Calculated properties

We ran r2SCAN meta-GGA on Al₉Pd₂Y (space group I4₁/amd) and found that its field gradient Vzz (Y) is -1.16 ×10²¹ V/m², its field gradient's asymmetry (Y) is 0.00, its field gradient Vzz (Pd) is 2.88 ×10²¹ V/m², its field gradient's asymmetry (Pd) is 0.18, its quadrupole coupling size (Pd) is 46.0 MHz and its highest NQR line (Pd) is 13.7 MHz. When Zn₄Au₅Sc (space group P4/mmm) is calculated with r2SCAN meta-GGA, the field gradient Vzz (Sc) is -0.86 ×10²¹ V/m², the field gradient's asymmetry (Sc) is 0.00, the quadrupole coupling size (Sc) is 4.56 MHz and the highest NQR line (Sc) is 0.977 MHz. When BiNaK₂Cl₆ (space group P2₁/c) is calculated with r2SCAN+rVV10, the field gradient Vzz (K) is -0.79 ×10²¹ V/m², the field gradient's asymmetry (K) is 0.54, the quadrupole coupling size (K) is 1.15 MHz, the highest NQR line (K) is 0.601 MHz, the field gradient Vzz (Na) is 0.189 ×10²¹ V/m² and the field gradient's asymmetry (Na) is 0.83. We ran r2SCAN meta-GGA on Ag₅Pd₂Ba₄ (space group P2/m) and found that its field gradient Vzz (Pd) is 10.4 ×10²¹ V/m², its field gradient's asymmetry (Pd) is 0.23, its quadrupole coupling size (Pd) is 166 MHz and its highest NQR line (Pd) is 49.4 MHz. We ran r2SCAN+U+rVV10 on WP₅O₁₅ (space group P2₁/m) and found that its field gradient Vzz (W) is -20.5 ×10²¹ V/m² and its field gradient's asymmetry (W) is 0.49. When Au₃Cs₆H₂Br (space group C2/m) is calculated with r2SCAN+rVV10, the field gradient Vzz (H) is 0.017 ×10²¹ V/m², the field gradient's asymmetry (H) is 0.87, the quadrupole coupling size (H) is 0.0012 MHz, the highest NQR line (H) is 0.0011 MHz, the field gradient Vzz (Br) is 1.22 ×10²¹ V/m² and the field gradient's asymmetry (Br) is 0.37. When TbCl₂F (space group C2/c) is calculated with r2SCAN meta-GGA, the field gradient Vzz (Cl) is -7.26 ×10²¹ V/m², the field gradient's asymmetry (Cl) is 0.51, the quadrupole coupling size (Cl) is 14.3 MHz, the highest NQR line (Cl) is 7.48 MHz, the field gradient Vzz (F) is 5.88 ×10²¹ V/m² and the field gradient's asymmetry (F) is 0.37. When chalcophanite (ZnMn₃O₇·3H₂O) is calculated with r2SCAN+U+rVV10, the field gradient Vzz (Zn) is 0.27 ×10²¹ V/m², the field gradient's asymmetry (Zn) is 0.00, the quadrupole coupling size (Zn) is 0.806 MHz, the highest NQR line (Zn) is 0.242 MHz, the field gradient Vzz (Mn) is 1.77 ×10²¹ V/m² and the field gradient's asymmetry (Mn) is 0.69. When W₄Ta₃Ti (space group Immm) is calculated with r2SCAN meta-GGA, the field gradient Vzz (Ti) is -1.04 ×10²¹ V/m², the field gradient's asymmetry (Ti) is 0.00, the quadrupole coupling size (Ti) is 6.22 MHz and the highest NQR line (Ti) is 1.33 MHz. We ran r2SCAN+U+rVV10 on CuPbKBr₅ (space group C2/c) and found that its field gradient Vzz (K) is 1.67 ×10²¹ V/m², its field gradient's asymmetry (K) is 0.71, its quadrupole coupling size (K) is 2.43 MHz, its highest NQR line (K) is 1.31 MHz, its field gradient Vzz (Pb) is -13.2 ×10²¹ V/m² and its field gradient's asymmetry (Pb) is 0.48. When Pt₂PdB (space group Cmcm) is calculated with r2SCAN meta-GGA, the field gradient Vzz (Pd) is 3.24 ×10²¹ V/m², the field gradient's asymmetry (Pd) is 0.41, the quadrupole coupling size (Pd) is 51.7 MHz, the highest NQR line (Pd) is 15.0 MHz and the field gradient Vzz (B) is -0.17 ×10²¹ V/m². When Pd₆Mn₂Sb (space group C2/m) is calculated with r2SCAN meta-GGA, the field gradient Vzz (Mn) is -1.00 ×10²¹ V/m², the field gradient's asymmetry (Mn) is 0.29, the quadrupole coupling size (Mn) is 7.94 MHz, the highest NQR line (Mn) is 2.34 MHz, the field gradient Vzz (Sb) is -4.26 ×10²¹ V/m² and the field gradient's asymmetry (Sb) is 0.87.